First-principles data

Formula & Space group & Method & Remark & Mg₃Cu₂In₂–Pb₃Cu₂In₂ mixing energy (Cmmm endmembers as reference) [meV/atom] \\
\hline
Mg₃Pb₃Cu₄In₄ intermetallic & #12 & BEEF-vdW & doubtful: it includes the strain energy of another functional's geometry & 24.24 \\